Calculated properties

Task: estimate the r2SCAN result for YCu4Zn8 (I4/mmm).
Answer: r²SCAN fraction of the positive part of CTE(300 K) compensated by modes with γ_i < 0 0.00 %, direction-averaged CLTE at room temperature (full QHA with r2SCAN) 20.0 ppm/°C and Young's modulus × (r2SCAN average linear CTE at room temperature)² 34.5 J/(m³ K²)